DFT results

| Compound | Space group | Theory | Remark | Formation energy [eV per atom] |
|---|---|---|---|---|
| Rh2GeSb | #26 | HSE06 | doubtful: it includes the strain energy of another functional's geometry | -0.8 |